Calculated properties

Q: What does HSEsol give for CdSnTeO6 [P312, no. 149]?
A: The ε_∞ is 3.63, the frequency of the lowest-lying optic mode at the zone centre is 115 1/cm and the highest phonon frequency at Γ with the non-analytical term correction is 741 1/cm.

Task: estimate the r²SCAN result for La2RhPd3Sb4 [P-4m2].
Answer: La 5d projected DOS at the Fermi level (states/eV per La atom) 0.51, La 4f projected DOS at the Fermi level (states/eV per La atom) 0.084, Rh 4d projected DOS at the Fermi level (states/eV per Rh atom) 0.78, Pd 4d projected DOS at the Fermi level (states/eV per Pd atom) 0.19, Sb 5s projected DOS at the Fermi level (states/eV per Sb atom) 0.038 and Sb 5p projected DOS at the Fermi level (states/eV per Sb atom) 0.29

Task: estimate the r²SCAN result for NbMo2 (10-10) [P-3m1, no. 164] (11.6 Å film).
Answer: average nearest-neighbor distance 2.670 Å, vertical distance between the film's topmost and bottommost nuclei 10.21 Å and shortest interatomic contact 2.566 Å

Task: estimate the r²SCAN+rVV10 result for Cd(BrO3)2·2H2O [P212121].
Answer: calculated minimum vertical gap between the valence and conduction bands 4.79 eV

Q: What does r²SCAN give for Ba2SrTeO6 [R-3, no. 148] (remark: without LO-TO splitting)?
A: The highest-frequency Γ mode without LO–TO splitting is 727 1/cm.

Task: estimate the r²SCAN+rVV10 result for Rb2HgI2Cl2 [P2_1/m, no. 11].
Answer: principal component of the electric field gradient at the chlorine site 8.18 ×10²¹ V/m², asymmetry parameter η of the Cl EFG tensor 0.11, magnitude of the Cl quadrupole coupling constant 16.2 MHz and highest Cl NQR frequency 8.10 MHz

Q: What does r²SCAN give for YZr3Zn8 [P3m1, no. 156]?
A: The heat of formation is -0.34 eV atom⁻¹.

Task: estimate the LDA result for In3V2NiSe6 [P-62m, no. 189] (remark: doubtful: the cell and its end members may not have kept one structure).
Answer: mixing enthalpy with respect to P-6m2 InVSe2 and P-6m2 InNiSe2 75.17 meV atom⁻¹